First-principles data

tetragonal Pd4AgZn15 [P4/mmm] by r2SCAN -> resistivity times mean free path along worst axis 10.8 ×10⁻¹⁶ Ω m²
nitrate of potash phase IV, n-type carriers by r2SCAN + SOC (remark: The electrons are so heavy that they may hop rather than move in bands, which the calculation assumes) -> highest power factor over relaxation time (300 K) 12 ×10¹⁰ W/(m K² s), highest power factor over relaxation time (600 K) 15 ×10¹⁰ W/(m K² s), highest power factor over relaxation time (900 K) 14 ×10¹⁰ W/(m K² s)
zincblende gallium(III) arsenide, vacancy-assisted diffusion of substitutional Al on Ga sites, -3 charge state by RPA+ on r2SCAN's orbitals (remark: this method missed its lab check) -> migration barrier (in all three dimensions) 2.02 eV
Zr5PtGa2 [I4/mcm] by r2SCAN -> net moment 0.00 μB/atom
tetragonal ordered CdSe0.5S0.5 [I-42d] by HSE06 -> computed least direct gap 1.76 eV
trigonal TaPt2S3Se3 [P3m1], -2.4% axial strain along [1-100] at fixed cross-section by HSE12s -> density of states within about 0.2 eV of the Fermi level 0.191 states/eV per atom
interfacial Ge occupying Al or Ga lattice sites in the Al0.5Ga0.5As/GaAs(001) heterostructure, 1.56·10¹⁴ at./cm² by HSE06 -> segregation energy (from the interior of GaAs) -0.04 eV, segregation energy (from the interior of Al0.5Ga0.5As) 0.02 eV, partition energy (inside Al0.5Ga0.5As less inside GaAs) -0.06 eV
tetragonal ordered SrPt2Sn0.5Ge1.5 [P-4m2] by r2SCAN -> width of hyperbolic range 0.00 eV, mean interband ε2 from 800 to 2500 nm 34
Cs2Sn(PO4)2 [P-3] by r2SCAN -> electrons per atom (filled shells, P 3p) 1.1, band centre from the valence band top (filled shells, P 3p) -4.79 eV, electrons per atom (filled shells, O 2p) 5.1, band centre from the valence band top (filled shells, O 2p) -2.43 eV
L12 hafnium trialuminide by r2SCAN -> bulk modulus 113 GPa
orthorhombic SnIrO4 [Cmmm] by r2SCAN -> volume 11.5 Å³/atom
hexagonal boron nitride, Sr on the B site (Sr_B), defect formation energy minimized over growth conditions by r2SCAN+rVV10 with HSE06 band edges -> formation energy with Fermi level in mid gap 5.79 eV